{"compound": "Ti₂ZrPb₃O₉", "space_group": "P4/mmm", "method": "DFT-r2SCAN", "volume of the unit cell (15 atoms) [Å³]": 195.1}
{"compound": "Ta₂LuYO₈", "space_group": "C2", "method": "MACE-MPA-0 (machine-learned potential)", "volume of the unit cell (24 atoms) [Å³]": 295.8}